Simulation summary

DFT-r2SCAN run on BaTh(BO3)2 (space group R-3) finished: volume = 15.0 Å³ per atom
rVV10 run on (110)-oriented B1 strontium sulphide surface, 10.6 Å film finished: surface electron affinity = 2.41 eV
r2SCAN+rVV10 run on film of Cmcm ZrTe5(021) on F-43m Li2AgSb(110) finished: shortest distance across = 2.68 Å, interface dipole = 1.14 eV
DFT-r2SCAN run on tetragonal zirconium dihydride finished: resistivity at 300 K (a) = 16 μΩ cm, resistivity at 300 K (c) = 15 μΩ cm
DFT-r2SCAN run on RaCe2MnS5 (space group I4/mcm) finished: other spins edge below the valence band top = 0.85 eV, other spins edge above the conduction band bottom = 0.32 eV
r2SCAN+U+rVV10 run on InSnVF6 (space group P1) finished: nearest neighbours (V–F) = 1.87 Å, nearest neighbours (Sn–F) = 2.18 Å, nearest neighbours (In–F) = 2.42 Å
r2SCAN+rVV10 run on LiBaGa2AlN4 (space group P42/m) finished: formation energy = -0.93 eV per atom
r2SCAN+U run on Ba2Mo3O10 (space group C2/m) finished: elastic constant (C44) = 57.4 GPa, elastic constant (C55) = 54.0 GPa, elastic constant (C66) = 65.8 GPa, elastic constant (C15) = 7.3 GPa, elastic constant (C25) = 1.3 GPa, elastic constant (C35) = 8.8 GPa
DFT-r2SCAN run on Hf6P2S (space group C2/m) finished: mean Bader charge (Hf) = 0.94 e, mean Bader charge (P) = -1.98 e, mean Bader charge (S) = -1.69 e
DFT-r2SCAN run on NaAl2O2(PO4) (space group C2/c) finished: field gradient Vzz (Na) = -1.01 ×10²¹ V/m², field gradient's asymmetry (Na) = 0.78, quadrupole coupling size (Na) = 2.53 MHz, highest NQR line (Na) = 1.39 MHz, field gradient Vzz (Al) = -1.68 ×10²¹ V/m², field gradient's asymmetry (Al) = 0.41
DFT-r2SCAN run on Nb5Sb (space group Cmmm) finished: interband ε2 (0.5 eV) = 77, interband ε2 (0.75 eV) = 57, interband ε2 (1 eV) = 47, interband ε2 (1.25 eV) = 46, interband ε2 (1.5 eV) = 39, interband ε2 (2 eV) = 26
r2SCAN+rVV10 run on Zn5In2Te8 (space group P2) finished: formation energy = -0.49 eV per atom